r2SCAN+rVV10 shifted to the HSE06 gap gives Tl2ZnBr4 (P21/m) a static refractive index n(0) of 2.08, an ε_inf of 4.32, a refractive index at 589 nm of 2.16, a Δn (long-wavelength limit) of 0.092, a birefringence at a wavelength of 589 nm of 0.106 and a Vd of 19.
LDA predicts that ordered CdS0.25Se0.25Te0.5 (Cm) has an average volume per atom of 28.6 Å³ per atom.
r²SCAN gives GdPS (Pnma) (at 300 K) a force from third-order IFCs as % of that from second-order IFCs at classical thermal displacements of 17, a four-phonon percentage of the total scattering rate of heat-carrying phonons of 4 and a percentage contribution of tunneling to thermal conductivity of 3.
r²SCAN gives Sc4Pd7Si2 (Pbam) an average partial charge on scandium by Bader partitioning of 1.63 e, an average partial charge on palladium by Bader partitioning of -0.98 e and an average partial charge on silicon by Bader partitioning of 0.17 e.
r²SCAN predicts that CaNiCuAl (R3m) has a number of electrons in occupied 3d states per Ni atom of 9.0, an EF-referenced center of mass of the occupied Ni 3d partial DOS of -1.67 eV, a number of electrons in occupied 3d states per Cu atom of 9.8, an EF-referenced center of mass of the occupied Cu 3d partial DOS of -3.39 eV, a number of electrons in occupied 3p states per Al atom of 2.9 and an EF-referenced center of mass of the occupied Al 3p partial DOS of -2.66 eV.
r²SCAN predicts that stannite Ag2ZnSiSe4 (I-42m) has a formation energy from the elements of -0.44 eV atom⁻¹.
r²SCAN predicts that SrHfV2O8 (C2/m) has a highest polar LO phonon frequency of 995 1/cm.
r²SCAN gives Sr5Ge2N6 (C2/c) a distance to the convex hull of 0.0 meV/atom, a cohesive energy of 4.30 eV atom⁻¹ and a crystal density of 4.88 g/cc.